Calculated properties

Crystal	Symmetry	Theory	Enthalpy of formation [eV/atom]
ThIrSn	P-62m	DFT-r2SCAN	-0.97